Computed values

Cl substituting for O (Cl_O) in K2CdO2 (Pbcn) was studied in r²SCAN with HSE06 band edges, where its (+/0) level relative to the valence band maximum equals 2.67 eV and its (+/0) level's depth below the conduction band minimum equals 0.06 eV. The (001) surface of InGa2AlO6 (C2/c) (10.4 Å film) was studied in HSE06, where its surface energy σ equals 1.38 J m-2.